DFT results

OFR2 run on PdRhO2 in R-3m, No. 166, -3% [11-20] uniaxial strain finished: electronic DOS in a window of about ±0.2 eV centered on the Fermi energy = 0.158 states/eV per atom, Fermi velocity averaged over the Fermi surface = 5.522 10⁵ m/s, energy relative to the unstrained structure = 4.818 meV/atom, uniaxial stress (tension positive) = -4.397 GPa
DFT (LDA) run on InTe2 in P63/mmc, No. 194 finished: electronic DOS in a window of about ±0.2 eV centered on the Fermi energy = 0.669 states/eV per atom
DFT-r2SCAN run on Co8Ir in I4/mmm, No. 139 finished: electronic DOS in a window of about ±0.2 eV centered on the Fermi energy = 0.784 states/eV per atom, spin polarization around the Fermi energy = -65.78 %, highest spin moment of any atom = 1.913 μ_B
r2SCAN+SOC run on (11-20)-oriented TaHf2C2N surface in P3m1, No. 156, film thickness 4.8 Å finished: electronic DOS in a window of about ±0.2 eV centered on the Fermi energy = 0.404 states/eV per atom
vdW-DF-cx run on Ag3Ir2Co5 in P3m1 finished: electronic DOS in a window of about ±0.2 eV centered on the Fermi energy = 0.999 states/eV per atom, spin polarization around the Fermi energy = -19.10 %, highest spin moment of any atom = 1.661 μ_B
rev-vdW-DF2 run on W3SSe5 in P3m1 finished: electronic DOS in a window of about ±0.2 eV centered on the Fermi energy = 0.418 states/eV per atom
DFT-r2SCAN run on Pd4MnTi3 in P4/mmm, No. 123, -2.4% (001) biaxial strain finished: electronic DOS in a window of about ±0.2 eV centered on the Fermi energy = 0.546 states/eV per atom, energy relative to the unstrained structure = 9.328 meV/atom, average in-plane stress (σ_xx + σ_yy)/2 (tensile > 0) = -4.013 GPa
DFT (LDA) run on Co5Ti in F-43m, No. 216, +2.25% (001) biaxial strain finished: electronic DOS in a window of about ±0.2 eV centered on the Fermi energy = 1.366 states/eV per atom, spin polarization around the Fermi energy = -61.52 %, highest spin moment of any atom = 1.643 μ_B, magnetocrystalline anisotropy K per atom (K > 0 for an easy axis) = -0.027 meV/atom, magnetocrystalline anisotropy energy density (positive for an easy axis) = -0.389 MJ/m³, μ_orb of the most magnetic element = 0.063 μ_B